* pachnolite (NaCaAlF6·H2O): r2SCAN shifted to the HSE06 gap onset of direct absorption at 1 per μm 9.17 eV, theoretical onset above band gap 0.09 eV, onset of direct absorption at 10 per μm 10.19 eV, direct absorption at 589 nm 0.00 per μm, efficiency of an ideal solar cell 0.5 μm thick by direct absorption 0.0 %
* LiHoS2 in R-3m: r2SCAN shifted to the HSE06 gap (remark: 4f levels left out) onset of direct absorption at 1 per μm 4.01 eV, theoretical onset above band gap 1.13 eV, onset of direct absorption at 10 per μm 4.04 eV, direct absorption at 589 nm 0.00 per μm, efficiency of an ideal solar cell 0.5 μm thick by direct absorption 0.0 %
* La2AtBr5 in Pm, No. 6: r2SCAN shifted to the HSE06 gap + spin-orbit coupling onset of direct absorption at 1 per μm 3.41 eV, theoretical onset above band gap 0.04 eV, onset of direct absorption at 10 per μm 3.74 eV, direct absorption at 589 nm 0.00 per μm, efficiency of an ideal solar cell 0.5 μm thick by direct absorption 1.7 %
* SrLaNiTaO6 in Cm, No. 8: r2SCAN+U shifted to the HSE06 gap onset of direct absorption at 1 per μm 4.51 eV, theoretical onset above band gap 0.57 eV, onset of direct absorption at 10 per μm 5.24 eV, direct absorption at 589 nm 0.00 per μm, efficiency of an ideal solar cell 0.5 μm thick by direct absorption 0.0 %
* LiGeF3 in R-3, No. 148: r2SCAN+rVV10 shifted to the HSE06 gap onset of direct absorption at 1 per μm 5.53 eV, theoretical onset above band gap 1.03 eV, onset of direct absorption at 10 per μm 5.55 eV, direct absorption at 589 nm 0.00 per μm, efficiency of an ideal solar cell 0.5 μm thick by direct absorption 0.0 %
* Rb4Cd3F10 in I4/mmm, No. 139: r2SCAN shifted to the HSE06 gap onset of direct absorption at 1 per μm 6.89 eV, theoretical onset above band gap 1.45 eV, onset of direct absorption at 10 per μm 7.44 eV, direct absorption at 589 nm 0.00 per μm, efficiency of an ideal solar cell 0.5 μm thick by direct absorption 0.0 %
* HfVSi2O7 in C2, No. 5: r2SCAN+U shifted to the HSE06 gap onset of direct absorption at 1 per μm 3.89 eV, theoretical onset above band gap 0.37 eV, onset of direct absorption at 10 per μm 4.26 eV, direct absorption at 589 nm 0.00 per μm, efficiency of an ideal solar cell 0.5 μm thick by direct absorption 0.2 %
* AgCoScCl6 in P-31c, No. 163: r2SCAN+U shifted to the HSE06 gap onset of direct absorption at 1 per μm 3.85 eV, theoretical onset above band gap 0.04 eV, onset of direct absorption at 10 per μm 4.65 eV, direct absorption at 589 nm 0.00 per μm, efficiency of an ideal solar cell 0.5 μm thick by direct absorption 0.1 %
* K2VBr5 in C2, No. 5: r2SCAN+U+rVV10 shifted to the HSE06 gap onset of direct absorption at 1 per μm 3.17 eV, theoretical onset above band gap 0.05 eV, onset of direct absorption at 10 per μm 4.08 eV, direct absorption at 589 nm 0.00 per μm, efficiency of an ideal solar cell 0.5 μm thick by direct absorption 1.3 %
* TbHI2 in R3m, No. 160: r2SCAN+rVV10 shifted to the HSE06 gap (remark: 4f levels left out) onset of direct absorption at 1 per μm 3.98 eV, theoretical onset above band gap 0.33 eV, onset of direct absorption at 10 per μm 4.06 eV, direct absorption at 589 nm 0.00 per μm, efficiency of an ideal solar cell 0.5 μm thick by direct absorption 0.0 %
* ZnHPO4·H2O in P-1, No. 2: r2SCAN+rVV10 shifted to the HSE06 gap onset of direct absorption at 1 per μm 7.42 eV, theoretical onset above band gap 1.07 eV, onset of direct absorption at 10 per μm 8.36 eV, direct absorption at 589 nm 0.00 per μm, efficiency of an ideal solar cell 0.5 μm thick by direct absorption 0.0 %
* C13H9NO5 in P-1, No. 2: r2SCAN+rVV10 shifted to the HSE06 gap onset of direct absorption at 1 per μm 3.75 eV, theoretical onset above band gap 0.15 eV, onset of direct absorption at 10 per μm 3.93 eV, direct absorption at 589 nm 0.00 per μm, efficiency of an ideal solar cell 0.5 μm thick by direct absorption 0.4 %
* BaMgCdCl6 in P-31c, No. 163: r2SCAN+rVV10 shifted to the HSE06 gap onset of direct absorption at 1 per μm 6.08 eV, theoretical onset above band gap 0.23 eV, onset of direct absorption at 10 per μm 6.36 eV, direct absorption at 589 nm 0.00 per μm, efficiency of an ideal solar cell 0.5 μm thick by direct absorption 0.0 %
* Rb2Zn3O4 in C2/c: r2SCAN shifted to the HSE06 gap onset of direct absorption at 1 per μm 3.18 eV, theoretical onset above band gap 0.04 eV, onset of direct absorption at 10 per μm 4.34 eV, direct absorption at 589 nm 0.00 per μm, efficiency of an ideal solar cell 0.5 μm thick by direct absorption 2.9 %
* CaLa2MnO6 in R-3: r2SCAN+U shifted to the HSE06 gap onset of direct absorption at 1 per μm 4.31 eV, theoretical onset above band gap 0.09 eV, onset of direct absorption at 10 per μm 4.43 eV, direct absorption at 589 nm 0.00 per μm, efficiency of an ideal solar cell 0.5 μm thick by direct absorption 0.0 %
* Rb2AgLuF6 in I4/m: r2SCAN shifted to the HSE06 gap onset of direct absorption at 1 per μm 6.02 eV, theoretical onset above band gap 1.09 eV, onset of direct absorption at 10 per μm 7.96 eV, direct absorption at 589 nm 0.00 per μm, efficiency of an ideal solar cell 0.5 μm thick by direct absorption 0.0 %
* Cs3TeO3F3 in R3, No. 146: r2SCAN shifted to the HSE06 gap onset of direct absorption at 1 per μm 5.21 eV, theoretical onset above band gap 0.43 eV, onset of direct absorption at 10 per μm 5.91 eV, direct absorption at 589 nm 0.00 per μm, efficiency of an ideal solar cell 0.5 μm thick by direct absorption 0.0 %
* Ba3H5Cl in Cmcm, No. 63: r2SCAN shifted to the HSE06 gap onset of direct absorption at 1 per μm 3.81 eV, theoretical onset above band gap 0.43 eV, onset of direct absorption at 10 per μm 4.17 eV, direct absorption at 589 nm 0.00 per μm, efficiency of an ideal solar cell 0.5 μm thick by direct absorption 0.4 %
* Sm2OSeF2 in P6_3/m, No. 176: r2SCAN shifted to the HSE06 gap (remark: 4f levels left out) onset of direct absorption at 1 per μm 3.93 eV, theoretical onset above band gap 0.20 eV, onset of direct absorption at 10 per μm 4.39 eV, direct absorption at 589 nm 0.00 per μm, efficiency of an ideal solar cell 0.5 μm thick by direct absorption 0.1 %
* ScAl2F9 in P-3m1, No. 164: r2SCAN shifted to the HSE06 gap onset of direct absorption at 1 per μm 9.37 eV, theoretical onset above band gap 0.05 eV, onset of direct absorption at 10 per μm 9.49 eV, direct absorption at 589 nm 0.00 per μm, efficiency of an ideal solar cell 0.5 μm thick by direct absorption 0.0 %
* NaGaS2 in I-42d, No. 122: r2SCAN shifted to the HSE06 gap onset of direct absorption at 1 per μm 3.90 eV, theoretical onset above band gap 0.10 eV, onset of direct absorption at 10 per μm 4.71 eV, direct absorption at 589 nm 0.00 per μm, efficiency of an ideal solar cell 0.5 μm thick by direct absorption 0.1 %
* TlCeP2S6 in P21/c: r2SCAN shifted to the HSE06 gap onset of direct absorption at 1 per μm 3.65 eV, theoretical onset above band gap 0.14 eV, onset of direct absorption at 10 per μm 5.38 eV, direct absorption at 589 nm 0.00 per μm, efficiency of an ideal solar cell 0.5 μm thick by direct absorption 0.3 %
* Sr6HoSc(BO3)6 in R-3, No. 148: r2SCAN shifted to the HSE06 gap (remark: 4f levels left out) onset of direct absorption at 1 per μm 6.64 eV, theoretical onset above band gap 0.08 eV, onset of direct absorption at 10 per μm 6.82 eV, direct absorption at 589 nm 0.00 per μm, efficiency of an ideal solar cell 0.5 μm thick by direct absorption 0.0 %
* NiCoP2S6 in C2, No. 5: r2SCAN+rVV10 shifted to the HSE06 gap onset of direct absorption at 1 per μm 2.94 eV, theoretical onset above band gap 0.07 eV, onset of direct absorption at 10 per μm 3.50 eV, direct absorption at 589 nm 0.00 per μm, efficiency of an ideal solar cell 0.5 μm thick by direct absorption 5.2 %